| formula | space group | functional | result |
|---|---|---|---|
| WTe2 | R3m | r2SCAN+rVV10 | elastic constant (C11) 138 GPa; elastic constant (C12) 27.4 GPa; elastic constant (C13) 13.1 GPa; elastic constant (C33) 39.1 GPa; elastic constant (C44) 15.0 GPa; elastic constant (C14) 3.3 GPa |
| Cu2PtSi | Immm | r2SCAN | elastic constant (C44) 60.7 GPa; elastic constant (C55) 65.2 GPa; elastic constant (C66) 105 GPa |
| La2SnTe | R-3m | r2SCAN+rVV10 | elastic constant (C11) 85.6 GPa; elastic constant (C12) 29.1 GPa; elastic constant (C13) 39.0 GPa; elastic constant (C33) 73.9 GPa; elastic constant (C44) 43.9 GPa; elastic constant (C14) 18.4 GPa |
| Y3Cu11Si4 | P63/mmc | r2SCAN | elastic constant (C11) 204 GPa; elastic constant (C12) 89.4 GPa; elastic constant (C13) 80.2 GPa; elastic constant (C33) 235 GPa; elastic constant (C44) 53.7 GPa |
| MgZn2TeO6 | C2/c | r2SCAN | elastic constant (C44) 50.3 GPa; elastic constant (C55) 36.7 GPa; elastic constant (C66) 46.8 GPa; elastic constant (C15) 40.4 GPa; elastic constant (C25) 10.5 GPa; elastic constant (C35) 9.0 GPa |
| ZnInRhO4 | Imma | r2SCAN | elastic constant (C44) 59.5 GPa; elastic constant (C55) 59.5 GPa; elastic constant (C66) 51.0 GPa |
| β-Ga2Se3 | Cc | r2SCAN | elastic constant (C11) 68.5 GPa; elastic constant (C12) 19.8 GPa; elastic constant (C13) 15.2 GPa; elastic constant (C22) 59.0 GPa; elastic constant (C23) 13.0 GPa; elastic constant (C33) 91.5 GPa |
| Cs3Mo2Cl9 | P63/mmc | r2SCAN+U+rVV10 | elastic constant (C11) 31.5 GPa; elastic constant (C12) 11.3 GPa; elastic constant (C13) 7.6 GPa; elastic constant (C33) 28.8 GPa; elastic constant (C44) 7.0 GPa |
| Ba3Sb2S7 | C2/c | r2SCAN+rVV10 | elastic constant (C46) 0.8 GPa |
| KBiGeS4 | P21/c | r2SCAN+rVV10 | elastic constant (C44) 9.4 GPa; elastic constant (C55) 15.3 GPa; elastic constant (C66) 14.6 GPa; elastic constant (C15) -8.6 GPa; elastic constant (C25) 0.3 GPa; elastic constant (C35) 2.3 GPa |
| Y3AuZn | Cmcm | r2SCAN | elastic constant (C11) 112 GPa; elastic constant (C12) 45.3 GPa; elastic constant (C13) 44.8 GPa; elastic constant (C22) 88.4 GPa; elastic constant (C23) 55.6 GPa; elastic constant (C33) 102 GPa |
| RbGeI3 | P212121 | r2SCAN+rVV10 | elastic constant (C11) 13.9 GPa; elastic constant (C12) 10.0 GPa; elastic constant (C13) 7.1 GPa; elastic constant (C22) 20.6 GPa; elastic constant (C23) 13.5 GPa; elastic constant (C33) 30.2 GPa |
| Mg2NiPdGa4 | Amm2 | r2SCAN | elastic constant (C11) 117 GPa; elastic constant (C12) 92.5 GPa; elastic constant (C13) 66.8 GPa; elastic constant (C22) 138 GPa; elastic constant (C23) 60.9 GPa; elastic constant (C33) 154 GPa |
| SrMg2Al | Cmcm | r2SCAN | elastic constant (C11) 71.5 GPa; elastic constant (C12) 22.6 GPa; elastic constant (C13) 29.7 GPa; elastic constant (C22) 63.3 GPa; elastic constant (C23) 8.2 GPa; elastic constant (C33) 52.4 GPa |
| BaSrAuO3 | C2/m | r2SCAN | elastic constant (C46) 9.1 GPa |
| C8H16Mn3N6O16 | P-1 | r2SCAN+U+rVV10 | elastic constant (C45) -8.5 GPa; elastic constant (C46) 0.3 GPa; elastic constant (C56) 1.3 GPa |
| C5H6N2O4 | C2/c | r2SCAN+rVV10 | elastic constant (C44) 3.3 GPa; elastic constant (C55) 6.5 GPa; elastic constant (C66) 7.4 GPa; elastic constant (C15) 0.4 GPa; elastic constant (C25) -2.5 GPa; elastic constant (C35) -0.8 GPa |
| Y3ZrS6 | R-3 | r2SCAN | elastic constant (C15) 3.3 GPa |
| Y12Fe2In3 | I4/mmm | r2SCAN | elastic constant (C11) 83.6 GPa; elastic constant (C12) 28.2 GPa; elastic constant (C13) 35.0 GPa; elastic constant (C33) 85.8 GPa; elastic constant (C44) 39.3 GPa; elastic constant (C66) 34.0 GPa |
| AgCu2F8 | P21/c | r2SCAN | elastic constant (C11) 37.0 GPa; elastic constant (C12) 21.1 GPa; elastic constant (C13) 16.6 GPa; elastic constant (C22) 68.0 GPa; elastic constant (C23) 22.9 GPa; elastic constant (C33) 77.0 GPa |
| MnFeAl2 | Cmmm | r2SCAN | elastic constant (C44) 113 GPa; elastic constant (C55) 41.6 GPa; elastic constant (C66) 113 GPa |
| Ca2Sc4P3O2 | I4/mmm | r2SCAN | elastic constant (C11) 195 GPa; elastic constant (C12) 89.3 GPa; elastic constant (C13) 41.3 GPa; elastic constant (C33) 163 GPa; elastic constant (C44) 53.2 GPa; elastic constant (C66) 56.5 GPa |
| Li3Nb4O12 | P1 | r2SCAN | elastic constant (C24) 10.6 GPa; elastic constant (C25) 0.2 GPa; elastic constant (C26) 7.2 GPa; elastic constant (C34) 3.0 GPa; elastic constant (C35) 3.3 GPa; elastic constant (C36) -4.0 GPa |
| TiNbF6 | I4/mmm | r2SCAN+U | elastic constant (C11) 144 GPa; elastic constant (C12) 115 GPa; elastic constant (C13) 17.1 GPa; elastic constant (C33) 261 GPa; elastic constant (C44) 5.9 GPa; elastic constant (C66) 124 GPa |
| C5H7O2Tl | Iba2 | r2SCAN+rVV10 | elastic constant (C11) 20.7 GPa; elastic constant (C12) 10.1 GPa; elastic constant (C13) 16.0 GPa; elastic constant (C22) 28.0 GPa; elastic constant (C23) 5.0 GPa; elastic constant (C33) 21.1 GPa |
| Au8Sb | I4/mmm | r2SCAN | elastic constant (C11) 144 GPa; elastic constant (C12) 128 GPa; elastic constant (C13) 131 GPa; elastic constant (C33) 146 GPa; elastic constant (C44) 14.9 GPa; elastic constant (C66) 8.5 GPa |
| Ba2PtAuIn4 | Amm2 | r2SCAN | elastic constant (C44) 17.6 GPa; elastic constant (C55) 16.2 GPa; elastic constant (C66) 40.7 GPa |
| Co3RuSb12 | R-3 | r2SCAN | elastic constant (C11) 163 GPa; elastic constant (C12) 53.9 GPa; elastic constant (C13) 63.7 GPa; elastic constant (C33) 149 GPa; elastic constant (C44) 58.6 GPa; elastic constant (C14) -14.7 GPa |
| Sr2Hf3S8 | C2/m | r2SCAN+rVV10 | elastic constant (C11) 89.7 GPa; elastic constant (C12) 28.8 GPa; elastic constant (C13) 44.5 GPa; elastic constant (C22) 94.7 GPa; elastic constant (C23) 49.7 GPa; elastic constant (C33) 103 GPa |
| La3AuS6 | P-1 | r2SCAN+rVV10 | elastic constant (C44) 20.3 GPa; elastic constant (C55) 32.2 GPa; elastic constant (C66) 16.2 GPa; elastic constant (C14) -0.3 GPa; elastic constant (C15) -4.0 GPa; elastic constant (C16) -10.3 GPa |
| Nd2MoO4(SeO3)2 | P-1 | r2SCAN | elastic constant (C24) -6.6 GPa; elastic constant (C25) -0.7 GPa; elastic constant (C26) 9.2 GPa; elastic constant (C34) 3.7 GPa; elastic constant (C35) -10.3 GPa; elastic constant (C36) 2.7 GPa |
| Ca5Cr3O13 | P1 | r2SCAN+U | elastic constant (C45) 0.1 GPa; elastic constant (C46) 0.4 GPa; elastic constant (C56) -4.0 GPa |